Nb3Rh in Pm-3n was studied in PBEsol, where its mean linear thermal expansion coefficient at 300 K equals 5.675 10⁻⁶/K, its mean Grüneisen parameter at 300 K equals 1.550, its heat capacity at constant pressure at 300 K equals 97.60 J/(mol K) and its entropy at 298.15 K equals 133.24 J/(mol K).